Computed values

r2SCAN+rVV10 predicts that Ca3MgTe4 (space group P4/mmm) has a Mg-site Vzz of -0.52 ×10²¹ V/m², an EFG asymmetry (Mg) of 0.00, an abs(CQ) for Mg of 2.48 MHz and a maximum magnesium nuclear quadrupole resonance (NQR) frequency of 0.744 MHz.
DFT-r2SCAN gives Na₃CoH₆ (space group Pnma) a Co-site Vzz of 1.18 ×10²¹ V/m², an EFG asymmetry (Co) of 0.40, an abs(CQ) for Co of 12.0 MHz and a maximum cobalt nuclear quadrupole resonance (NQR) frequency of 2.52 MHz.
DFT-r2SCAN predicts that Sr₃Ni₃Ga₄ (space group R3m) has a Sr-site Vzz of -7.45 ×10²¹ V/m², an EFG asymmetry (Sr) of 0.16, an abs(CQ) for Sr of 55.0 MHz, a maximum strontium nuclear quadrupole resonance (NQR) frequency of 9.14 MHz, a Ni-site Vzz of 1.55 ×10²¹ V/m² and an EFG asymmetry (Ni) of 0.85.
DFT-r2SCAN gives MnRhAl₂ (space group P4/mmm) an Al-site Vzz of -0.35 ×10²¹ V/m², an EFG asymmetry (Al) of 0.00, an abs(CQ) for Al of 1.25 MHz and a maximum aluminum nuclear quadrupole resonance (NQR) frequency of 0.374 MHz.
r2SCAN+rVV10 predicts that TaOBrCl2 (space group C2/m) has a Ta-site Vzz of -65.9 ×10²¹ V/m², an EFG asymmetry (Ta) of 0.16, an abs(CQ) for Ta of 5055 MHz, a maximum tantalum nuclear quadrupole resonance (NQR) frequency of 1080 MHz, an O-site Vzz of -0.65 ×10²¹ V/m² and an EFG asymmetry (O) of 0.42.
r2SCAN+rVV10 gives C₁₈H₁₂ClCu₂N₄O₂ (space group Ama2) an O-site Vzz of 10.8 ×10²¹ V/m², an EFG asymmetry (O) of 0.58, an abs(CQ) for O of 6.69 MHz, a maximum oxygen nuclear quadrupole resonance (NQR) frequency of 1.90 MHz, a Cl-site Vzz of 4.99 ×10²¹ V/m² and an EFG asymmetry (Cl) of 0.15.
DFT-r2SCAN predicts that MoRh₄Pt₄ (space group I4/mmm) has a Mo-site Vzz of -2.56 ×10²¹ V/m², an EFG asymmetry (Mo) of 0.00, an abs(CQ) for Mo of 1.36 MHz and a maximum molybdenum nuclear quadrupole resonance (NQR) frequency of 0.409 MHz.
DFT-r2SCAN predicts that Fe₃CoAs₈ (space group P2/m) has a Co-site Vzz of 6.74 ×10²¹ V/m², an EFG asymmetry (Co) of 0.99, an abs(CQ) for Co of 68.4 MHz and a maximum cobalt nuclear quadrupole resonance (NQR) frequency of 13.1 MHz.
DFT-r2SCAN gives Mg₈AgAl₂ (space group Immm) an Ag-site Vzz of -2.21 ×10²¹ V/m², an EFG asymmetry (Ag) of 0.57, an Al-site Vzz of 0.61 ×10²¹ V/m², an EFG asymmetry (Al) of 0.99, an abs(CQ) for Al of 2.17 MHz and a maximum aluminum nuclear quadrupole resonance (NQR) frequency of 0.576 MHz.
r2SCAN+rVV10 gives K₂PdPo₂ (space group Immm) a K-site Vzz of 1.16 ×10²¹ V/m², an EFG asymmetry (K) of 0.66, an abs(CQ) for K of 1.69 MHz, a maximum potassium nuclear quadrupole resonance (NQR) frequency of 0.906 MHz, a Po-site Vzz of -67.7 ×10²¹ V/m² and an EFG asymmetry (Po) of 0.17.
r2SCAN+rVV10 gives CdZnTe₂ (space group R3m) a Cd-site Vzz of -0.56 ×10²¹ V/m², an EFG asymmetry (Cd) of 0.00, a Zn-site Vzz of -0.48 ×10²¹ V/m², an EFG asymmetry (Zn) of 0.00, an abs(CQ) for Zn of 1.41 MHz and a maximum zinc nuclear quadrupole resonance (NQR) frequency of 0.423 MHz.
DFT-r2SCAN gives WRhIr (space group P21/m) a W-site Vzz of -6.78 ×10²¹ V/m², a Rh-site Vzz of -1.99 ×10²¹ V/m² and an EFG asymmetry (Rh) of 0.02.
DFT-r2SCAN predicts that Ba₃GaSb₂O₉ (space group P3̄m1) has a Ga-site Vzz of -0.25 ×10²¹ V/m², an EFG asymmetry (Ga) of 0.00, an abs(CQ) for Ga of 1.05 MHz, a maximum gallium nuclear quadrupole resonance (NQR) frequency of 0.525 MHz, a Sb-site Vzz of -0.25 ×10²¹ V/m² and an EFG asymmetry (Sb) of 0.00.
DFT-r2SCAN predicts that Y₂Ni₃Ru (space group R3̄m) has a Ru-site Vzz of -7.13 ×10²¹ V/m², an EFG asymmetry (Ru) of 0.00, an abs(CQ) for Ru of 79.3 MHz and a maximum ruthenium nuclear quadrupole resonance (NQR) frequency of 23.8 MHz.
DFT-r2SCAN gives Hf₂TiIn (space group I4/mmm) a Hf-site Vzz of 4.62 ×10²¹ V/m², an EFG asymmetry (Hf) of 0.14, an abs(CQ) for Hf of 376 MHz, a maximum hafnium nuclear quadrupole resonance (NQR) frequency of 80.5 MHz, a Ti-site Vzz of -7.85 ×10²¹ V/m² and an EFG asymmetry (Ti) of 0.04.
DFT-r2SCAN predicts that MgPd₂ (space group C2/m) has a Mg-site Vzz of 0.34 ×10²¹ V/m², an EFG asymmetry (Mg) of 0.43, an abs(CQ) for Mg of 1.62 MHz and a maximum magnesium nuclear quadrupole resonance (NQR) frequency of 0.471 MHz.
r2SCAN+rVV10 predicts that NiRu3Sb12 (space group R-3) has a Ni-site Vzz of -0.58 ×10²¹ V/m², an EFG asymmetry (Ni) of 0.00, an abs(CQ) for Ni of 2.26 MHz, a maximum nickel nuclear quadrupole resonance (NQR) frequency of 1.13 MHz, a Ru-site Vzz of 3.32 ×10²¹ V/m² and an EFG asymmetry (Ru) of 0.10.
r2SCAN+rVV10 predicts that Cr₂Se₂IBr (space group Pmm2) has an I-site Vzz of -32.8 ×10²¹ V/m², an EFG asymmetry (I) of 0.01, an abs(CQ) for I of 546 MHz, a maximum iodine nuclear quadrupole resonance (NQR) frequency of 164 MHz, a Br-site Vzz of -20.9 ×10²¹ V/m² and an EFG asymmetry (Br) of 0.28.
DFT-r2SCAN gives AgPd₃O₆ (space group Cmmm) an Ag-site Vzz of 10.3 ×10²¹ V/m² and an EFG asymmetry (Ag) of 0.82.
r2SCAN+rVV10 predicts that C₁₂H₃₂Br₂CoO₁₀ (space group P1̄) has a Co-site Vzz of -11.4 ×10²¹ V/m², an EFG asymmetry (Co) of 0.48, an abs(CQ) for Co of 115 MHz, a maximum cobalt nuclear quadrupole resonance (NQR) frequency of 24.1 MHz, a Br-site Vzz of 11.2 ×10²¹ V/m² and an EFG asymmetry (Br) of 0.34.
DFT-r2SCAN predicts that MoCrB₃ (space group Cmcm) has a Mo-site Vzz of 5.57 ×10²¹ V/m², an EFG asymmetry (Mo) of 0.46, an abs(CQ) for Mo of 2.97 MHz, a maximum molybdenum nuclear quadrupole resonance (NQR) frequency of 0.857 MHz, a Cr-site Vzz of 2.44 ×10²¹ V/m² and an EFG asymmetry (Cr) of 0.58.
r2SCAN+rVV10 gives Sn₄Se₃S₂ (space group C2/m) a S-site Vzz of 5.21 ×10²¹ V/m², an EFG asymmetry (S) of 0.87, an abs(CQ) for S of 8.74 MHz and a maximum sulfur nuclear quadrupole resonance (NQR) frequency of 4.90 MHz.
r2SCAN+rVV10 gives Cu₂MnGaTe₄ (space group I4̄2m) a Cu-site Vzz of -0.20 ×10²¹ V/m², an EFG asymmetry (Cu) of 0.00, an abs(CQ) for Cu of 1.05 MHz, a maximum copper nuclear quadrupole resonance (NQR) frequency of 0.523 MHz, a Mn-site Vzz of 0.72 ×10²¹ V/m² and an EFG asymmetry (Mn) of 0.00.
r2SCAN+rVV10 predicts that PbGeTe₂ (space group R3̄m) has a Te-site Vzz of 0.017 ×10²¹ V/m² and an EFG asymmetry (Te) of 0.00.
r2SCAN+rVV10 gives Li₂Pb₂US₆ (space group C2/m) a Li-site Vzz of -0.092 ×10²¹ V/m², an EFG asymmetry (Li) of 0.49, an abs(CQ) for Li of 0.089 MHz, a maximum lithium nuclear quadrupole resonance (NQR) frequency of 0.046 MHz, a Pb-site Vzz of 10.9 ×10²¹ V/m² and an EFG asymmetry (Pb) of 0.15.
DFT-r2SCAN predicts that MgNiSn (space group Pnma) has a Mg-site Vzz of 1.79 ×10²¹ V/m², an EFG asymmetry (Mg) of 0.76, an abs(CQ) for Mg of 8.60 MHz, a maximum magnesium nuclear quadrupole resonance (NQR) frequency of 2.37 MHz, a Ni-site Vzz of 2.50 ×10²¹ V/m² and an EFG asymmetry (Ni) of 0.63.
DFT-r2SCAN gives Ba₃Pd₄Zn₂In₂ (space group P3̄m1) a Zn-site Vzz of 7.27 ×10²¹ V/m², an EFG asymmetry (Zn) of 0.00, an abs(CQ) for Zn of 21.5 MHz, a maximum zinc nuclear quadrupole resonance (NQR) frequency of 6.44 MHz, an In-site Vzz of 1.53 ×10²¹ V/m² and an EFG asymmetry (In) of 0.00.
DFT-r2SCAN gives BaScBS₄ (space group P2₁/m) a Ba-site Vzz of 7.77 ×10²¹ V/m², an EFG asymmetry (Ba) of 0.52, an abs(CQ) for Ba of 44.3 MHz, a maximum barium nuclear quadrupole resonance (NQR) frequency of 23.1 MHz, a Sc-site Vzz of -3.32 ×10²¹ V/m² and an EFG asymmetry (Sc) of 0.82.
DFT-r2SCAN predicts that CaZrPd₆ (space group P4/mmm) has a Ca-site Vzz of 0.18 ×10²¹ V/m², an EFG asymmetry (Ca) of 0.00, an abs(CQ) for Ca of 0.175 MHz, a maximum calcium nuclear quadrupole resonance (NQR) frequency of 0.037 MHz, a Zr-site Vzz of -0.47 ×10²¹ V/m² and an EFG asymmetry (Zr) of 0.00.
DFT-r2SCAN predicts that CaEuAu₂Ge₂ (space group Imm2) has a Ca-site Vzz of 0.95 ×10²¹ V/m², an EFG asymmetry (Ca) of 0.81, an abs(CQ) for Ca of 0.941 MHz, a maximum calcium nuclear quadrupole resonance (NQR) frequency of 0.188 MHz and a Eu-site Vzz of 2.84 ×10²¹ V/m².
DFT-r2SCAN predicts that RuRh2Ga3 (space group P-3m1) has a Ru-site Vzz of -0.32 ×10²¹ V/m², an EFG asymmetry (Ru) of 0.00, an abs(CQ) for Ru of 3.56 MHz and a maximum ruthenium nuclear quadrupole resonance (NQR) frequency of 1.07 MHz.
DFT-r2SCAN predicts that LaYSc₂ (space group Cmmm) has a La-site Vzz of -3.57 ×10²¹ V/m², an EFG asymmetry (La) of 0.52, an abs(CQ) for La of 17.8 MHz, a maximum lanthanum nuclear quadrupole resonance (NQR) frequency of 3.71 MHz, an Y-site Vzz of -2.37 ×10²¹ V/m² and an EFG asymmetry (Y) of 0.87.